Compound; Symmetry; Method; Result
antiperovskite Ca3PbO; -; SevenNet-0 (machine-learned potential); "unit cell volume (5 atoms) 116.4 Å³; volume per atom 23.28 Å³"
Pb2InTaO6; P4/mmm; HSE; "unit cell volume 138.0 Å³; number of atoms in the cell 10; volume per atom 13.80 Å³"